PET-MAD-S 1.6 (machine-learned potential) run on NiAl (Imma, #74) finished: unit cell volume (8 atoms) = 94.79 Å³
DFT (PBEsol) run on CdTl4Sb4Se (R3m, #160) finished: unit cell volume (hexagonal axes) = 1054 Å³, number of atoms in the cell = 30
SevenNet-0 (machine-learned potential) run on β-NaFeO2-type LiGaS2 finished: unit cell volume = 329.1 Å³, number of atoms in the cell = 16, volume per atom = 20.57 Å³
GFN1-xTB (tight binding) run on NbW3S8 (Pmm2, #25) finished: unit cell volume = 202.6 Å³, number of formula units Z = 1
HISS run on Co3Se4 (C2/m, #12) finished: unit cell volume = 247.0 Å³, number of formula units Z = 2
hybrid DFT (HSE06) run on Hf4MnPd3 (P4/mmm, #123) finished: unit cell volume = 140.9 Å³, number of formula units Z = 1, volume per atom = 17.61 Å³
DFT (PBE) run on K2NiGaAs2 (Cmce, #64) finished: unit cell volume (Z = 8) = 1344 Å³
PBE+D3 run on orthorhombic TmFeO3 finished: unit cell volume (Z = 4) = 218.6 Å³
MACE-MPA-0 (machine-learned potential) run on Pb3S2Se (P-3m1, #164) finished: unit cell volume = 169.5 Å³, number of atoms in the cell = 6
DFT (PBE) run on Zr3Ta3Ga4 (Amm2, #38) finished: unit cell volume = 364.8 Å³, number of formula units Z = 2
MACE-MPA-0 (machine-learned potential) run on Au2InSn3 (P-4m2, #115) finished: unit cell volume (Z = 1) = 155.1 Å³
MACE-MPA-0 (machine-learned potential) run on Mn6B2Si (Immm, #71) finished: unit cell volume = 352.4 Å³, number of atoms in the cell = 36, volume per atom = 9.790 Å³
DFT (r2SCAN) run on Pd3InSn (C2/m) finished: unit cell volume (20 atoms) = 344.3 Å³
DFT (PBEsol) run on ScHfNO2 (I212121, #24) finished: unit cell volume = 240.7 Å³, number of atoms in the cell = 20, volume per atom = 12.04 Å³
DFT (r2SCAN) run on MgZn2SSe2 (Imm2, #44) finished: unit cell volume = 272.8 Å³, number of formula units Z = 2
hybrid DFT (HSE06) run on V4WCr (P4/mmm, #123) finished: unit cell volume (6 atoms) = 78.94 Å³
r²SCAN+rVV10 run on CdZnIn4Se4S4 (Pm, #6) finished: unit cell volume = 353.5 Å³, number of atoms in the cell = 14
DFT (PBEsol) run on Ba5SrLa2Cd8 (I4/mmm) finished: unit cell volume (32 atoms) = 1063 Å³
DFT (PBE) run on PdGe (F-43m) finished: unit cell volume = 178.7 Å³, number of formula units Z = 4
r²SCAN+rVV10 run on TiSe2 (R-3m) finished: unit cell volume (hexagonal axes) = 204.5 Å³, number of atoms in the cell = 9
DFT (PBEsol) run on CaGa2 (R-3m, #166) finished: unit cell volume (hexagonal axes, Z = 3) = 214.0 Å³
DFT (PBE) run on Li2Mg (Cmcm) finished: unit cell volume = 245.6 Å³, number of atoms in the cell = 12
hybrid DFT (HSE06) run on BaSiH2 (P21/m, #11) finished: unit cell volume = 145.0 Å³, number of formula units Z = 2
DFT (PBE) run on InAlGaN3 (Cm, #8) finished: unit cell volume = 304.7 Å³, number of atoms in the cell = 24